Simulation summary

compound  symmetry  theory  min. pitch of two adjacent waveguides operating at 450 nm [nm]
KLa2NbO6  C2/m  MPB, on r²SCAN with the gap of HSE06  824